cubic O7TeZn4 (space group F-43m) / LDA (remark: doubtful) / cell volume: 599.2 Å³ / number of atoms in the cell: 48
monoclinic As4Li7V (space group C2/c) / PBE / unit-cell volume (Z = 4): 863.5 Å³ / volume per atom: 17.99 Å³